We ran DFT-r2SCAN on hexagonal Sc<sub>6</sub>CoP<sub>2</sub> (P-62m) and found that its magnetisation is 0.25 T and its spin polarisation at Fermi level is 49 %.

We ran DFT-r2SCAN on triclinic ZnGa<sub>2</sub>TeS<sub>3</sub> (P1) (remark: signs depend on the cell's orientation) and found that its Pockels coefficient (r42) is 0.29 pm/V, its Pockels coefficient (r32) is -0.27 pm/V, its Pockels coefficient (r13) is -0.26 pm/V, its Pockels coefficient (r21) is 0.16 pm/V, its Pockels coefficient (r43) is -0.15 pm/V and its Pockels coefficient (r33) is 0.14 pm/V.

When Pt2Ge2SSe3 (I4/mmm) (at 4 GPa) is calculated with DFT-PBEsol, the volume is 17.7 Å³ per atom.

We ran r2SCAN+rVV10 on orthorhombic C<sub>6</sub>H<sub>8</sub>CdN<sub>10</sub>O<sub>2</sub> (Fdd2) and found that its hole mass (along a) is 14 m_e, its hole mass (along b) is 24 m_e and its hole mass (along c) is 32 m_e.

We ran DFT-r2SCAN on LaNi2Au (Pmma) and found that its plasma frequency is 3.24 eV, its rms Fermi velocity is 3.87 ×10⁵ m/s, its resistivity times mean free path is 19.6 ×10⁻¹⁶ Ω m², its lowest plasma frequency is 3.19 eV, its highest plasma frequency is 3.26 eV and its resistivity times mean free path along best axis is 18.6 ×10⁻¹⁶ Ω m².

When the praseodymium iron copper boride Pr2Fe3CuB4 (C222) is calculated with DFT-PBEsol (remark: without LO-TO splitting), the highest zone-center phonon frequency is 635 cm⁻¹.

We ran DFT-PBEsol on orthorhombic V<sub>5</sub>Zn (Cmmm) and found that its density of states within about 0.4 eV of the Fermi level is 1.144 states/eV per atom.

We ran r2SCAN, against HSE06's band edges on interstitial hydrogen in orthorhombic LiBaScS<sub>3</sub> (Cmcm) and found that its defect's donor level, below the conduction-band bottom is 0.33 eV, its defect's deepest level, from the nearer band edge is 0.33 eV and its defect's acceptor level, above the valence-band top is 2.08 eV.

When free carriers (electrons) in trigonal Cd<sub>5</sub>Te<sub>4</sub>Se (P3m1) is calculated with r2SCAN + SOC (remark: The undoped crystal's own electrons and holes change the coefficient by 10 μV/K or more up to 10¹⁸ per cm³ at 900 K, and the second set's often at heavier doping and lower temperature too. Those values hang on the gap, and on giving electrons and holes the same relaxation time. r2SCAN usually makes a gap too narrow. HSE06 gives these bands a gap of 0.89 eV), the Seebeck coefficient at 600 K (doping 1e+18 per cm³) is -313 μV/K, the Seebeck coefficient at 600 K (doping 1e+19 per cm³) is -136 μV/K and the Seebeck coefficient at 600 K (doping 1e+20 per cm³) is -38 μV/K.

When Ru3Ga2Ge (Cmmm) is calculated with DFT-r2SCAN, the field gradient Vzz (Ga) is 0.92 ×10²¹ V/m², the field gradient's asymmetry (Ga) is 0.35, the quadrupole coupling size (Ga) is 3.79 MHz, the highest NQR line (Ga) is 1.93 MHz, the field gradient Vzz (Ge) is -2.46 ×10²¹ V/m² and the field gradient's asymmetry (Ge) is 0.15.

We ran DFT-r2SCAN on rhombohedral Ta<sub>5</sub>Ga<sub>2</sub>C<sub>3</sub> (R-3m) and found that its states at the Fermi level is 0.20 per eV per atom.

We ran r2SCAN+rVV10 on rhombohedral K<sub>4</sub>Np<sub>3</sub>HfS<sub>8</sub> (R-3m) and found that its largest spin moment within a sphere is 3.66 μB.

When Sc10In3Sb3 (P-62m) is calculated with DFT-r2SCAN, the electrons per atom (filled shells, Sc 3d) is 1.8, the band centre from the Fermi level (filled shells, Sc 3d) is -1.41 eV, the electrons per atom (filled shells, In 5s) is 1.3, the band centre from the Fermi level (filled shells, In 5s) is -5.74 eV, the electrons per atom (filled shells, In 5p) is 2.9 and the band centre from the Fermi level (filled shells, In 5p) is -1.74 eV.

We ran r2SCAN+rVV10 with HSE06 band edges on O on Se's site in BiSiSe3 (R-3) (remark: further charges may be stable) and found that its transition level above valence band (0/-2) is 0.92 eV and its transition level below conduction band (0/-2) is 0.38 eV.

When monoclinic Cu<sub>2</sub>NiO<sub>3</sub> (P2/c) is calculated with r2SCAN+U, the net magnetic moment is 0.00 μB per atom.

When Ag vacancy in BaAgScSe3 (P21/m) (in the growth that favours it most) is calculated with r2SCAN+rVV10 with HSE06 band edges, the formation energy with Fermi level in mid gap is 0.12 eV.

When hexagonal Ti<sub>3</sub>IrPdIn<sub>3</sub> (P-6) is calculated with MS-B86bl, the density of states within about 0.2 eV of the Fermi level is 0.692 states/eV per atom.

We ran DFT (LDA) on monoclinic ZrTiSe<sub>2</sub>Te<sub>2</sub> (P2/m) and found that its lowest optical phonon at the zone centre (negative if imaginary) is 25.31 cm⁻¹.

When orthorhombic BaZnAl (Cmcm) is calculated with r2SCAN+rVV10, the mean Bader charge (Ba) is 1.02 e, the mean Bader charge (Zn) is -1.63 e and the mean Bader charge (Al) is 0.60 e.

When MgFeCr4O8 (Cm) is calculated with DFT-r2SCAN, the mean spins with what they induce (Fe) is 3.89 μB.

When Th5Pb4 (P63/mcm) is calculated with DFT-r2SCAN, the states at Fermi level with spin-orbit coupling is 0.63 per eV per atom.

We ran DFT-r2SCAN on Nb4Fe3CoSb4 (P-43m) (remark: the magnetic order is undecided) and found that its largest atomic moment is 0.14 μB, its magnetisation is 0.02 T, its size of the spin polarisation at Fermi level is 30 % and its lead of parallel spins over the best other order is 1 meV per magnetic atom.

We ran HSE06 + SOC on free holes in monoclinic NH<sub>4</sub>NaPO<sub>3</sub>F·H<sub>2</sub>O (Pc) (remark: The holes are so heavy that they may hop rather than move in bands, which the calculation assumes) and found that its Seebeck coefficient at 900 K (doping 1e+18 per cm³) is 822 μV/K, its Seebeck coefficient at 900 K (doping 1e+19 per cm³) is 624 μV/K, its Seebeck coefficient at 900 K (doping 1e+20 per cm³) is 425 μV/K and its Seebeck coefficient at 900 K (doping 1e+21 per cm³) is 222 μV/K.

When orthorhombic CsSc<sub>2</sub>F<sub>7</sub> (Cmmm) is calculated with r2SCAN shifted to the HSE06 gap, the refractive index at 589 nm (along a) is 1.56, the refractive index at 589 nm (along b) is 1.54 and the refractive index at 589 nm (along c) is 1.53.